## NbAgRu (P63/mmc), on the lattice of NbCuAg
r²SCAN results
lowest zone-centre optic mode frequency (negative when imaginary): -72.52 cm^-1

## LaNiCuGa (R3m)
r²SCAN results
lowest zone-centre optic mode frequency (negative when imaginary): 81.42 cm^-1